Simulation summary

With r²SCAN, we obtain for CrNaO4Tl (space group No. 11) a formation energy per atom of -1.77 eV atom⁻¹.
With HSE12, we obtain for rhombohedral bismuth (space group #166) (+1.6% biaxial strain in the (11-20) plane, other dimensions held) a lowest Γ-point phonon frequency excluding acoustic modes (imaginary reported as negative) of 96.82 cm-1.
With HSE, we obtain for Re$_{2}$SeS$_{3}$ (space group #2) a theoretical electronic band gap of 1.45 eV.
With r2SCAN+rVV10, we obtain for Zr$_{3}$CO$_{4}$ (space group #63) a theoretical electronic band gap of 2.27 eV.
Calculations on CoRbBr$_{2}$F (space group #11) with HSE yield a theoretical electronic band gap of 4.10 eV.
With r²SCAN, we obtain for LaAg2PuO2Se2 (space group P4mm) an electron mass m* in the basal (ab) plane of 1.9 m0 and an electron effective mass m$_{e}$* along the c direction of 30 m0.
Calculations on InPt$_{6}$Ba$_{2}$As (space group #166) with r²SCAN yield a resistivity × MFP, worst axis of 91.9 ×10⁻¹⁶ Ω m².
Calculations on a film of Im$\bar{3}$m Li(111) on P6$_{3}$/mmc Ta$_{2}$GaC(0001) with r2SCAN+rVV10 yield an interface separation energy of 2.62 J/m², a shortest interatomic distance across the interface of 2.58 Å and a ΔΦ (Li relative to Ta$_{2}$GaC) of -1.59 eV.
Calculations on an Au$_{5}$Sn contact to 4H-SiC(000$\bar{1}$) with r2SCAN with HSE06 band edges (remark: this method failed its lab check) yield an n-type Schottky barrier of 1.05 eV and a p-type Schottky barrier of 2.09 eV.
Calculations on Mn$_{2}$TlCs$_{3}$I$_{8}$ (space group #164) with r2SCAN+U+rVV10 yield a formation energy per atom of -1.19 eV atom⁻¹.
With r²SCAN, we obtain for Tc$_{2}$Ta$_{5}$Y$_{15}$Ce$_{2}$O$_{42}$ (space group #1) a crystal density of 6.43 g/cm3, an E$_{compound}$ − E$_{competing}$ phases of 29 meV atom⁻¹, a cohesive energy per atom of 7.18 eV atom⁻¹ and an electronic density of states at the Fermi level N(E$_{F}$) of 0.17 per eV per atom.
With HISS, we obtain for MnHf$_{2}$Se$_{3}$S$_{3}$ (space group #8) a theoretical electronic band gap of 0.17 eV.